{"compound": "PtYP", "space_group": "#187", "method": "r²SCAN", "principal EFG component V_zz at the Y site [×10²¹ V/m²]": 0.43, "EFG asymmetry parameter η at the Y site": 0.00, "principal EFG component V_zz at the P site [×10²¹ V/m²]": -4.13, "EFG asymmetry parameter η at the P site": 0.00}
{"compound": "ScRu3C", "space_group": "Pm-3m", "method": "r²SCAN", "wavenumber shift per unit pressure of the highest-lying mode [cm-1/GPa]": 5.5, "−d ln ω_max/d ln V": 2.65, "γ_min for phonon modes with ω ≥ 50 cm-1": 1.5, "K_0 [GPa]": 252}
{"compound": "InAuV4C2", "space_group": "#187", "method": "r²SCAN", "principal EFG component V_zz at the In site [×10²¹ V/m²]": -20.7, "EFG asymmetry parameter η at the In site": 0.00, "magnitude of C_Q(In) [MHz]": 386, "highest In NQR frequency [MHz]": 64.3, "EFG asymmetry parameter η at the C site": 0.00}
{"compound": "MoScAc2O6", "space_group": "#14", "method": "r2SCAN+U", "average volume per atom [Å³ per atom]": 14.0}
{"compound": "Ni7Ca2P4", "space_group": "#31", "method": "r²SCAN", "small-sphere absorption in water over the 400–700 nm range [μm²/μm³]": 23, "small-sphere absorption in water over the 700–1350 nm range [μm²/μm³]": 6.0}
{"compound": "gallium trifluoride (GaF3)", "space_group": "#62", "method": "r²SCAN", "Ga–F nearest-neighbor distance [Å]": 1.89}
{"compound": "Ag3(PF6)Cl2", "space_group": "C2/m", "method": "r2SCAN shifted to the HSE06 gap", "refractive index extrapolated to infinite wavelength": 1.69, "high-frequency dielectric constant": 2.86, "refractive index at 589 nm": 1.72, "birefringence Δn at long wavelengths": 0.075, "Δn(589 nm)": 0.082, "Abbe's number": 40}
{"compound": "VBSe3", "space_group": "#148", "method": "r2SCAN+SOC", "μ_orb of V (spins ∥ c) [Bohr magnetons]": -0.036, "μ_orb of Se (spins ∥ c) [Bohr magnetons]": 0.004, "orbital moment per V atom (M ∥ a) [Bohr magnetons]": -0.024}